Calculated properties

- Nb2Co3Ge (P63/mmc): DFT (r2SCAN) absorptive part of the interband relative permittivity at 0.5 eV 62, absorptive part of the interband relative permittivity at 0.75 eV 59, absorptive part of the interband relative permittivity at 1 eV 49, absorptive part of the interband relative permittivity at 1.25 eV 45, absorptive part of the interband relative permittivity at 1.5 eV 34, absorptive part of the interband relative permittivity at 2 eV 24